DFT results

DD-RSH-CAM predicts that the V_Se defect in AlCuTeSe in No. 9 has a trap level Et − Ev (2+/0) of 0.62 eV, a trap depth Ec − Et (2+/0) of 2.10 eV, a trap level Et − Ev (0/−) of 1.37 eV, a trap depth Ec − Et (0/−) of 1.35 eV, a trap level Et − Ev (−/2−) of 1.94 eV and a trap depth Ec − Et (−/2−) of 0.78 eV.
rSCAN gives AlScYIn in No. 216 a ΔEf of -0.49 eV/atom.
r2SCAN predicts that amorphous SiO2/HfO2 with an oxide layer of 50% Lu and 50% Y (remark: a learned potential made the glass) has an extra thickness of 2.51 Å and an E_form per cation w.r.t. crystalline oxide of 0.069 eV.
N12 gives alpha-USrO4 a static k value of 21.7.
r2SCAN+rVV10 predicts that InY3Se2 in No. 71 has a stiffness coefficient c11 of 119 GPa, a stiffness coefficient c12 of 17.5 GPa, a stiffness coefficient c13 of 73.9 GPa, a stiffness coefficient c22 of 170 GPa, a stiffness coefficient c23 of 19.2 GPa and a stiffness coefficient c33 of 128 GPa.
r2SCAN+U predicts that Mn2CrNpO8 in Cmm2 has an average volume per atom of 11.0 Å³ per atom.
r2SCAN predicts that MgCu2SiSe2S2 in No. 5 has a closest Si–S contact distance of 2.16 Å, a closest Cu–S contact distance of 2.28 Å, a closest Si–Se contact distance of 2.29 Å and a closest Mg–S contact distance of 2.47 Å.
r2SCAN gives Mo2Ta2C3 in No. 12 a DOS at EF with SOC of 0.40 per eV per atom.
r2SCAN+U predicts that BaTi3B4O12 in No. 5 has a rigidity modulus of 55.7 GPa, a Young's modulus of elasticity of 149 GPa, a ν of 0.33, a ρ of 3.95 g cm⁻³, a bulk modulus −V(∂P/∂V) of 135 GPa and a universal anisotropy factor AU of 1.5.
r2SCAN+rVV10 predicts that InAsO3 in No. 160 has a B0 of 92 GPa.
r2SCAN gives CoMnB2 in No. 51 a rigidity modulus of 169 GPa and a Young's modulus of elasticity of 417 GPa.
r2SCAN gives AuIr3LaB in No. 191 a real relative permittivity (n² − k²) at 633 nm of -4.0 and an ε2 at 633 nm of 15.
r2SCAN predicts that Al2Lu3SmO9 in No. 14 (remark: 4f moments left out) has a total magnetic moment per atom of 0.00 μB per atom.
HSE06 gives the Cd_In defect in InScLa in No. 129 (1/8 substitution) an energy of substitution of 0.73 eV.
r2SCAN predicts that TlPdNd in No. 189 has a stiffness coefficient c11 of 122 GPa, a stiffness coefficient c12 of 70.3 GPa, a stiffness coefficient c13 of 72.5 GPa, a stiffness coefficient c33 of 101 GPa and a stiffness coefficient c44 of 37.1 GPa.
r2SCAN+rVV10 predicts that CdTmTlCl6 in No. 163 has a closest Tm–Cl contact distance of 2.60 Å, a closest Cd–Cl contact distance of 2.63 Å and a closest Tl–Cl contact distance of 3.15 Å.
r2SCAN predicts that PtRhHf in No. 194 has a mean interband ε″ (800–2500 nm) of 30.
r2SCAN gives MgP2 in P43212 a vibrational contribution to the free energy at 50 K of 50 meV atom⁻¹, a vibrational contribution to the free energy at 100 K of 48 meV atom⁻¹, a vibrational contribution to the free energy at 200 K of 37 meV atom⁻¹, a vibrational contribution to the free energy at 298 K of 16 meV atom⁻¹, a vibrational contribution to the free energy at 600 K of -86 meV atom⁻¹ and a vibrational contribution to the free energy at 1000 K of -278 meV atom⁻¹.
r2SCAN predicts that Sc2MgHf2 in P-3m1 has a DOS at the Fermi level of 0.65 per eV per atom.
HSE06+SOC predicts that the Ga0.3125Al0.6875N/GaN interface on GaN(10−10) has a conduction-band offset (GaN minus Ga0.3125Al0.6875N) of -0.695 eV, a calculated energy gap of Ga0.3125Al0.6875N of 4.28 eV and a calculated energy gap of GaN of 3.22 eV.
r2SCAN gives the (110) face of Ir8Mg in No. 139 (film thickness 11.5 Å) an electron work function of 5.45 eV.
PET-OMAD-S (machine-learned potential) predicts that Ga2InBSb4 in No. 160 (at a pressure of 4 GPa) has an average volume per atom of 25.3 Å³ per atom.
r2SCAN predicts that Y3Cu6Ga5 in Immm has an Y 4d projected DOS at the Fermi level (states/eV per Y atom) of 0.87, a Cu 3d projected DOS at the Fermi level (states/eV per Cu atom) of 0.13, a Ga 4s projected DOS at the Fermi level (states/eV per Ga atom) of 0.050 and a Ga 4p projected DOS at the Fermi level (states/eV per Ga atom) of 0.47.
r2SCAN gives Na2AsH in No. 107 an average volume per atom of 21.6 Å³ per atom.
r2SCAN+rVV10 gives AgB2PO6 in No. 15 a mean atoms-in-molecules (AIM) charge on Ag of 0.70 e, a mean atoms-in-molecules (AIM) charge on B of 2.46 e, a mean atoms-in-molecules (AIM) charge on P of 3.86 e and a mean atoms-in-molecules (AIM) charge on O of -1.58 e.
r2SCAN predicts that Zn4Cu3Fe in No. 123 has a product of resistivity and electron mean free path along the least favourable axis of 13.4 ×10⁻¹⁶ Ω m².
r2SCAN gives AuPd4V2 in No. 12 a max. atomic moment of 1.77 Bohr magnetons, a μ0M of 0.00 T, a modulus of the electron spin polarization P(EF) of 0.00 % and an E(lowest non-FM order) − E(FM) of -98 meV per magnetic atom.
r2SCAN predicts that Ag5LaBa2O6 in No. 12 has a pressure derivative of the band gap of 15.2 meV/GPa, a calculated band-gap deformation potential dE_g/d ln V of -1.20 eV, a calculated change in the smallest direct energy gap per unit volumetric strain of -1.71 eV and a bulk modulus −V(∂P/∂V) of 79.0 GPa.
PBEsol gives InGaAl8As8Sb2 in C2 an effective mass of electrons of 0.11 m_e.
r2SCAN+rVV10 with HSE06 band edges gives the Fe_Zn defect in In2ZnSe2S2 in No. 1 (in the growth limit that most favours this defect) a formation energy with the Fermi level at midgap of 0.18 eV.
r2SCAN gives YRuZn2 in P21/m a product of resistivity and electron mean free path along the least favourable axis of 31.1 ×10⁻¹⁶ Ω m².
r2SCAN+rVV10 predicts that C17H15N3OS in No. 2 has a closest C–H contact distance of 1.08 Å, a closest C–N contact distance of 1.29 Å, a closest C–O contact distance of 1.36 Å, a shortest C–C distance of 1.38 Å and a closest C–S contact distance of 1.75 Å.